First-principles data

r²SCAN predicts that a (111)-oriented orthorhombic B$_2$CaRh$_2$ surface [Fddd, orthorhombic] (slab: large) has a r²SCAN ΔE$_{ads}$(C) of 2.62 eV, a r²SCAN ΔE$_{ads}$(O) of -2.13 eV and a difference in adsorption energies (C minus O) at the r²SCAN level of 4.744 eV.